triclinic Ag7CmNbV7O8F32 (P1, #1)
functional: r²SCAN
cell volume: 738.6 Å³
number of atoms in the cell: 56

tetragonal Mo1 Ta2 (P4/mmm, #123)
functional: HSE06
unit cell volume: 102.3 Å³
number of atoms in the cell: 6

rhombohedral bismuth iron oxide (R3c, #161)
functional: PET-OMat-S (machine-learned potential)
remark: not the ground state
volume of the conventional unit cell (hexagonal axes): 387.9 Å³
number of atoms in the cell: 30

LaAu2Sn2 (I4/mmm)
functional: MACE-MPA-0 (machine-learned potential)
volume of the unit cell (10 atoms): 250.6 Å³